Calculated properties

- inverse spinel Fe<sub>2</sub>O<sub>4</sub>Ti (space group Imma): optB88-vdW (remark: in the model cell's axes, which needn't be the real crystal's) elastic constant C11 210 GPa, elastic constant C12 121 GPa, elastic constant C13 137 GPa, elastic constant C33 219 GPa, elastic constant C44 42.2 GPa, elastic constant C66 26.6 GPa
- K2MoF5 (space group P4/mmm): PBEsol (remark: not the ground state) elastic constant C11 31.86 GPa, elastic constant C12 7.36 GPa, elastic constant C13 5.99 GPa, elastic constant C33 152.2 GPa, elastic constant C44 -6.09 GPa
- MgTiO3 (space group P4mm): MACE-MPA-0 (machine-learned potential) (remark: doubtful: the cell is unstable against strain in DFT) elastic constant C11 151.3 GPa, elastic constant C12 30.42 GPa, elastic constant C13 20.27 GPa, elastic constant C33 49.24 GPa, elastic constant C44 -91.84 GPa